- Zr3TaC4 (Pm-3m): DFT (r2SCAN) shear modulus G 197 GPa, Young modulus 470 GPa